Computed values

We ran PBE on tetragonal TiW₄ intermetallic (space group I4/mmm, no. 139) and found that its formation energy is -0.06 eV per atom. When hexagonal MoNbSiC (space group P6̄m2, no. 187) is calculated with SevenNet-0 (machine-learned potential), the formation energy is -0.47 eV per atom. We ran r2SCAN+rVV10 on Rb2TlInS4 (space group C222) and found that its formation energy is -0.96 eV per atom. When hollandite-type Cr₄KO₈ is calculated with PBEsol, the formation energy is -2.02 eV per atom.